Calculated properties

ZrVTi2Si4 [Pmm2]
functional: PBE
unit-cell volume: 124.0 Å³
number of formula units Z: 1

Co3Pt [Pmmn]
functional: r2SCAN
unit cell volume (Z = 2): 95.92 Å³

monoclinic B2S3 [P21/c]
functional: HSEsol
unit-cell volume: 834.8 Å³
number of formula units Z: 8

CuPt-ordered In2PAs [R3m]
functional: PBE
cell volume V (hexagonal axes, 12 atoms): 333.8 Å³

tetragonal BaAu4Al4 [I4/m]
functional: r2SCAN
cell volume V: 379.8 Å³
number of atoms in the cell: 18

tetragonal GaB4P4Sb [I-4]
functional: r²SCAN+rVV10+SOC
unit-cell volume (Z = 2): 283.9 Å³
volume per atom: 14.19 Å³

monoclinic Na2Cr2TaSe6 [C2/m]
functional: r2SCAN
unit cell volume (22 atoms): 504.7 Å³

trigonal InB2N3 [P3m1]
functional: SCAN0
unit-cell volume (Z = 2): 103.2 Å³